KCu(SO₄)₂ (P-1, #2) by HSE06 → calculated minimum direct band gap 2.15 eV, bandgap calculated with spin–orbit coupling (SOC) 2.12 eV